First-principles data

MgCaBa2N8 [C2, monoclinic]
functional: PET-OMat-S (machine-learned potential)
unit cell volume: 397.8 Å³
number of atoms in the cell: 24

SnGe [P63mc, hexagonal]
functional: DFT (PBEsol)
unit cell volume: 113.9 Å³
number of atoms in the cell: 4

CoVHf [Amm2, orthorhombic]
functional: DFT (r2SCAN)
volume of the conventional unit cell: 354.2 Å³
number of formula units Z: 8

magnesium germanium nitride (MgGeN2) [P3m1, trigonal]
functional: DFT-LDA
conventional cell volume: 46.72 Å³
number of atoms in the cell: 4

Mg2Rb2AsSb [P4mm, tetragonal]
functional: DFT-LDA
unit cell volume: 175.9 Å³
number of atoms in the cell: 6

NiAl [R-3m, rhombohedral]
functional: optB86b-vdW
unit cell volume (hexagonal axes, Z = 3): 74.45 Å³

AlInZnTe4 [I-4, tetragonal]
functional: hybrid DFT (HSE06)
volume of the conventional unit cell (Z = 2): 456.7 Å³

PbSnMg2PAs3 [P1, triclinic]
functional: PET-OMAD-S (machine-learned potential)
cell volume V (8 atoms): 220.2 Å³
volume per atom: 27.52 Å³

Ca2O2F2 [Cmce, orthorhombic]
functional: DFT (r2SCAN)
unit cell volume: 298.1 Å³
number of atoms in the cell: 24

BiPtTe [Pmn21, orthorhombic]
functional: r2SCAN+SOC
unit cell volume (6 atoms): 158.8 Å³

Be3HgS2Se2 [Pmm2, orthorhombic]
functional: DFT (PBEsol)
conventional cell volume (8 atoms): 143.8 Å³
volume per atom: 17.98 Å³

Sc2HfB6 [P6/mmm, hexagonal]
functional: optB86b-vdW
unit cell volume: 89.32 Å³
number of atoms in the cell: 9

AgZnAsO4 [I-4]
functional: DFT (PBEsol)
unit cell volume: 203.2 Å³
number of formula units Z: 2
volume per atom: 14.51 Å³

YGdGe2 [Amm2, orthorhombic]
functional: DFT (PBEsol)
unit cell volume (Z = 2): 178.6 Å³

Zn5Te2SSe2 [P1]
functional: DFT (PBEsol)
unit cell volume (10 atoms): 237.3 Å³
volume per atom: 23.73 Å³

Mg3CdO4 [Cm, monoclinic]
functional: PW91
cell volume V: 215.9 Å³
number of atoms in the cell: 16

Sn2Ti2Sc2N [I4/mmm, tetragonal]
functional: DFT (PBEsol)
volume of the unit cell (14 atoms): 251.2 Å³

Cu [Fm-3m]
functional: DFT-LDA
volume of the unit cell (4 atoms): 43.75 Å³

4H-silver [P63/mmc, hexagonal]
functional: DFT (r2SCAN)
volume of the conventional unit cell (4 atoms): 69.16 Å³

NaCl-type mercury polonide
functional: r2SCAN+rVV10
cell volume (Z = 4): 238.5 Å³
volume per atom: 29.81 Å³

Ir2Rh4Al3Sn3 [Pmmm]
functional: DFT (r2SCAN)
volume of the conventional unit cell (Z = 1): 182.0 Å³

V2SiC [P4/mmm, tetragonal]
functional: DFT (PBE)
volume of the unit cell: 47.15 Å³
number of atoms in the cell: 4

ScAgZn2 [Fm-3m]
functional: DFT (r2SCAN)
unit cell volume: 261.9 Å³
number of formula units Z: 4
volume per atom: 16.37 Å³

NiFeHfO5 [Cmc21]
functional: r2SCAN+U
unit cell volume: 383.7 Å³
number of formula units Z: 4